Calculated properties

DFT-r2SCAN gives Na4Ag2BiP (space group Amm2) an energy separation between the two highest valence bands of 0.10 eV.
DFT-r2SCAN predicts that RbTl2In3F12 (space group R-3m, No. 166) has an energy separation between the two highest valence bands of 0.01 eV.
r2SCAN+rVV10 predicts that BaBiAuSe3 (space group P21/m, No. 11) has an energy separation between the two highest valence bands of 0.49 eV.
r2SCAN+rVV10 gives YAsTe (space group Pnma) an energy separation between the two highest valence bands of 0.00 eV.
r2SCAN+rVV10 predicts that KLi2NbSe4 (space group I-42m) has an energy separation between the two highest valence bands of 0.07 eV.
DFT-r2SCAN predicts that K2(H6TeO6)(SeO4) (space group C2/c, No. 15) has an energy separation between the two highest valence bands of 0.00 eV.
DFT-r2SCAN predicts that Tl2CdF8 (space group C2/m, No. 12) has an energy separation between the two highest valence bands of 0.32 eV.
r2SCAN+rVV10 gives YAuTe2 (space group Cm, No. 8) an energy separation between the two highest valence bands of 0.23 eV.